DFT results

compound; symmetry; case; functional; remark; result
RbErO2 (0001) on a ZrSiO4 (100) substrate; -; -; r²SCAN+rVV10; -; "work of separation 0.367 J/m²; shortest distance across 3.08 Å; interface dipole -1.63 eV"
PtGaGe; F-43m; -; r²SCAN; -; "interband ε2 (0.5 eV) 28; interband ε2 (0.75 eV) 19; interband ε2 (1 eV) 18; interband ε2 (1.25 eV) 18; interband ε2 (1.5 eV) 17; interband ε2 (2 eV) 15"
CsCaHgBr5; No. 15; -; r²SCAN+rVV10; -; "electrons per atom (filled shells, Cs 5p) 6.0; band centre from the valence band top (filled shells, Cs 5p) -6.31 eV; electrons per atom (filled shells, Hg 5d) 10; band centre from the valence band top (filled shells, Hg 5d) -5.35 eV; electrons per atom (filled shells, Br 4p) 5.7; band centre from the valence band top (filled shells, Br 4p) -1.04 eV"
Ta2Ru3Co3; No. 99; Pt substituting for Co (Pt_Co) (next to 4 Co, 4 Ru and 4 Ta), 1 of 12 replaced; r²SCAN; -; substitution energy -1.3 eV
C12H10Br2N2; P21/c; -; r²SCAN+rVV10; -; elastic constant (C46) 3.6 GPa
LiSr3TaO6; No. 167; free carriers (electrons); r²SCAN+SOC; -; "Seebeck coefficient at 600 K (doping 1e+18 per cm³) -716 μV/K; Seebeck coefficient at 600 K (doping 1e+19 per cm³) -518 μV/K; Seebeck coefficient at 600 K (doping 1e+20 per cm³) -322 μV/K; Seebeck coefficient at 600 K (doping 1e+21 per cm³) -133 μV/K"
Cr2TiTe4; Cm; -; HSE; -; calculated gap of one spin 1.09 eV
HfTa2C3; No. 71; -; r²SCAN+rVV10; -; bulk modulus 314 GPa
Zr3Ir2PdZnAl2; No. 38; -; r²SCAN; -; "nearest neighbours (Pd–Al) 2.53 Å; nearest neighbours (Pd–Zn) 2.61 Å; nearest neighbours (Ir–Al) 2.69 Å; nearest neighbours (Zr–Ir) 2.77 Å"
InAl2As3; No. 9; -; r²SCAN+rVV10; -; volume 24 Å³ per atom
melt-quenched amorphous As25Se26Te49; -; -; r²SCAN+rVV10; a learned potential made the glass; "mean Born charge (As) 1.56 e; mean Born charge (Se) -1.40 e; mean Born charge (Te) -0.07 e"
Ga2AlP3; C222; -; HSE; -; "lattice constant a 5.464 Å; lattice constant b 16.40 Å; lattice constant c 5.464 Å; density 3.518 g/cm³; mean distance to the nearest neighbour 2.365 Å; mean distance from Ga to its 4 nearest neighbours 2.367 Å"
Cs4Pd2TeSe3; Pm; -; HSE; -; volume 35 Å³ per atom
BaCo(CO3)2; No. 2; -; r²SCAN+U; -; "mean field temperature 21 K; Curie Weiss temperature -33 K; magnon bandwidth 4.6 meV; fastest magnon speed 3.1 km/s"
U2Ir3Zn; P63/mmc; -; r²SCAN; -; "density 17.73 g/cm³; energy above competing phases -17 meV/atom; cohesive energy 6.26 eV/atom; states at Fermi level 0.96 per eV per atom"
CdInCl3; No. 62; Na substituting for Cd (Na_Cd); r²SCAN+rVV10, against HSE06's band edges; -; "defect's donor level, below the conduction-band bottom 2.13 eV; dopant acceptor level above the valence-band top 0.93 eV; defect's deepest level, from the nearer band edge 0.93 eV"
La2Mn2Si2N; No. 12; -; r²SCAN; -; elastic constant (C46) 5.4 GPa
Sr2ScWO6; No. 2; -; r²SCAN+U; -; sizes of spin moments (with spin-orbit coupling, W) 0.39 μB
Ti8CN7; No. 225; -; r²SCAN; -; "plasma energy 6.0 eV; root mean square Fermi speed 0.59 ×10⁶ m/s; coupling weighted logarithmic mean phonon energy 36 meV; coupling weighted root mean square phonon energy 44 meV; lambda times mean square phonon energy 1200 meV²; phonon energy below which half of lambda lies 33 meV"
cesium bismuth bromide; No. 164; free carriers (electrons); HSE06+SOC; -; "Seebeck coefficient at 600 K (doping 1e+18 per cm³) -556 μV/K; Seebeck coefficient at 600 K (doping 1e+19 per cm³) -359 μV/K; Seebeck coefficient at 600 K (doping 1e+20 per cm³) -178 μV/K; Seebeck coefficient at 600 K (doping 1e+21 per cm³) -39 μV/K"
Cd2SSe; No. 25; -; r²SCAN+rVV10; -; "calculated widest gap near the Fermi level 1.158 eV; calculated gap between filled and empty levels 1.158 eV"
LiSrN; No. 131; neutral N vacancy (V_N), N-rich chemical potentials; r²SCAN; -; formation energy 2.0 eV
Mg2ScNbO6; R3; -; r²SCAN; -; "electronic permittivity 4.20; ionic permittivity 15.3; refractive index 2.05; birefringence 0.042; reflectance below the gap 0.118; electronic polarisability 13.5 Å³ per formula unit"
Ni (001)–LaInO3 (010) interface; -; -; r²SCAN+rVV10; -; spacing 1.59 Å
TaNb2Mo2W6; No. 8; ε_biax = -2% in the (100) plane; r²SCAN; -; "lattice constant a 16.54 Å; lattice constant b 3.124 Å; lattice constant c 7.020 Å; density 15.72 g/cm³; mean distance to the nearest neighbour 2.705 Å; shortest distance from Mo to its first shell of neighbours 2.692 Å"
InSiTe3; No. 12; -; r²SCAN+rVV10; without LO-TO splitting; highest zone-center phonon 484 cm⁻¹
ZnInGa3; No. 107; -; r²SCAN; -; "colour CIELAB (L*) 93; colour CIELAB (a*) 1; colour CIELAB (b*) -1; colour CIELAB (C*) 1"
B3N3H3Br3; No. 62; -; r²SCAN+rVV10; -; "mean Bader basin volume (B) 2.7 Å³; mean Bader basin volume (N) 17.9 Å³; mean Bader basin volume (H) 3.6 Å³; mean Bader basin volume (Br) 39.7 Å³"
Sc2NiPt2Cu; No. 72; -; r²SCAN; -; states at the Fermi level 0.45 per eV per atom
BaSr2Au3O6; No. 12; -; r²SCAN; -; "density 6.607 g/cm³; mean distance to the nearest neighbour 2.075 Å; lattice constant a 6.949 Å; lattice constant b 12.03 Å; lattice constant c 6.442 Å; β of the conventional cell 111.1 °"
C8H9NS; P21/c; -; r²SCAN+rVV10; -; "hole mass (at 14° from the normal to the ab plane) 3.5 m_e; hole mass (along b) 11 m_e; hole mass (at 14° from a) 12 m_e"
Fe4CoPdNi2; No. 139; -; PET-OMat-S (machine-learned potential); -; formation energy 0.0 eV per atom